Computed values

Formula, Symmetry, System, Method, Calculated band gap in the presence of spin-orbit coupling [eV], Calculated band gap bowing parameter [eV]
CuIn₀.₇₃₃Sc₀.₂₆₇O₂, No. 166, randomly substituted solid solution, HSE06, 2.18, 0.71